DFT results

Calculations on K2S3 (space group Cmc21, #36) with HSEsol yield a cell volume of 527.2 Å³ and a number of atoms in the cell of 20. Calculations on K3PrPm2O6 (space group C2/m) with DFT (r2SCAN) yield a cell volume (Z = 2) of 423.6 Å³.